| compound | symmetry | system | theory | remark | result |
|---|---|---|---|---|---|
| low quartz (SiO2) | - | V_{O}–V_{Si} | PBE0 | - | metastable transition level above valence band (+1/0) 1.61 eV |
| c-In2O3 | - | N_{O}–Ti_{In} | DFT (r2SCAN) | - | metastable transition level above valence band (+4/+3) -0.69 eV; metastable transition level above valence band (+2/+1) 1.01 eV; metastable transition level above valence band (+1/0) 0.91 eV |
| romarchite (SnO) | - | Ga_{Sn}–Y_{Sn} | hybrid DFT (HSE06) | - | metastable transition level above valence band (+2/+1) 0.41 eV; metastable transition level below conduction band (+2/+1) 0.20 eV; metastable transition level above valence band (+1/0) 0.24 eV; metastable transition level below conduction band (+1/0) 0.38 eV |
| β-Ga2O3 | C2/m | Ge on Ga's site next to interstitial H | DFT (r2SCAN) | - | metastable transition level above valence band (+1/0) 2.10 eV |
| beta-Si3N4 | P63/m | Si on N's site next to interstitial O | hybrid DFT (HSE06) | Si_N–O_i can rearrange into a lower defect | metastable transition level above valence band (0/-1) 2.16 eV; metastable transition level below conduction band (0/-1) 3.61 eV; metastable transition level above valence band (-1/-2) 5.60 eV; metastable transition level below conduction band (-1/-2) 0.18 eV; metastable transition level above valence band (-2/-3) 4.14 eV; metastable transition level below conduction band (-2/-3) 1.64 eV |
| m-ZrO2 | - | Ge_{Zr} | hybrid DFT (HSE06) | - | metastable transition level above valence band (0/-1) 3.96 eV; metastable transition level below conduction band (0/-1) 1.25 eV; metastable transition level above valence band (-1/-2) 3.46 eV; metastable transition level below conduction band (-1/-2) 1.75 eV |
| cubic Y2O3 | Ia-3 | Ca on Y's site next to Ge on Y's site | hybrid DFT (HSE06) | - | metastable transition level above valence band (0/-1) 4.48 eV; metastable transition level below conduction band (0/-1) 1.18 eV; metastable transition level above valence band (-1/-2) 3.41 eV; metastable transition level below conduction band (-1/-2) 2.24 eV |
| AlN | - | Si_{Al}–N_{i} | hybrid DFT (HSE06) | the host may rearrange around Si_Al–N_i(-2) | metastable transition level above valence band (-1/-2) 3.85 eV; metastable transition level below conduction band (-1/-2) 1.75 eV |
| monoclinic HfO2 | P21/c, No. 14 | Mg_{Hf}–W_{Hf} | hybrid DFT (HSE06) | - | metastable transition level above valence band (+1/0) 0.64 eV; metastable transition level below conduction band (+1/0) 5.04 eV |
| ordered Hf0.5Zr0.5O2 | Pc, No. 7 | Ta_{Hf}–Y_{Hf}, chemically ordered alloy | PBE0 | - | metastable transition level above valence band (-1/-2) 5.65 eV |
| GaN | - | B_{Ga}–Be_{i} | DFT (r2SCAN) | - | metastable transition level above valence band (+2/+1) 2.45 eV; metastable transition level above valence band (+1/0) 2.10 eV |
| α-Al2O3 | R-3c | interstitial Cu | DFT (r2SCAN) | - | metastable transition level above valence band (+1/0) 6.81 eV |
| cubic Sc2O3 | Ia-3 | Si on Sc's site next to interstitial H | DFT (r2SCAN) | - | metastable transition level above valence band (+2/+1) 4.04 eV; metastable transition level above valence band (+1/0) 1.83 eV; metastable transition level above valence band (0/-1) 4.69 eV; metastable transition level above valence band (-1/-2) 4.61 eV |
| fluorite CaF2 | - | Y_{Ca}–Y_{Ca} | hybrid DFT (HSE06) | the host may rearrange around Y_Ca–Y_Ca(0) | metastable transition level above valence band (+1/0) 7.93 eV; metastable transition level below conduction band (+1/0) 1.52 eV |
| ZnTe | - | Al_{Zn}–V_{Te} | DFT (r2SCAN) | the host may rearrange around Al_Zn–v_Te(0); the host may rearrange around Al_Zn–v_Te(-1); Al_Zn–v_Te can rearrange into a lower defect | metastable transition level above valence band (0/-1) 0.90 eV |
| quartz-type GeO2 | - | F_{O}–Si_{Ge} | hybrid DFT (HSE06) | F_O–Si_Ge(-1) has rearranged away from the named sites | metastable transition level above valence band (0/-1) 4.28 eV; metastable transition level below conduction band (0/-1) 1.18 eV |